According to HSE, tetragonal Pr<sub>2</sub>MoO<sub>6</sub> in I4<sub>1</sub>/acd, #142 has a bulk modulus calculated with the HSE06 hybrid functional of 105 GPa, a shear modulus calculated with the HSE06 hybrid functional of 48 GPa and a Young's modulus calculated with HSE06 of 126 GPa.
Experimentally, MgTe (phase not stated) has a band gap of 3.5 eV (approximate value). At the HSE06@PBE level, MgTe (magnesium telluride) in Cmc2<sub>1</sub>, #36 shows a calculated band gap E<sub>g</sub> of 3.3 eV.
According to GGA-PBE, GeSiO4 in C2 (+1.2% uniaxial strain along [100]) (remark: doubtful) has a m<sub>h</sub>* (harmonic average over directions) of 2.529 m_e.
According to r²SCAN, Be1 Mn2 Ti1 in Fm-3m, #225 has a maximum magnetic moment on an individual atom of 2.62 μB, a μ_0M_s of 0.92 T and a spin polarization ratio at the Fermi energy (absolute value) of 72 %.